amorphous Si43Ta39Mg18 oxide by HSE06 (remark: a learned potential made the glass) => calculated gap with tail states 4.943 eV